First-principles data

| formula | symmetry | case | theory | average nearest-neighbor outward relaxation at the defect site [Å] | maximum change in position of a host atom [Å] |
|---|---|---|---|---|---|
| CaBiO$_{3}$ | C2/c | neutral Bi-site vacancy (V$_{Bi}$) (site 1 of 2), supercell of 40 atoms | DFT (r2SCAN) | 0.168 | 0.885 |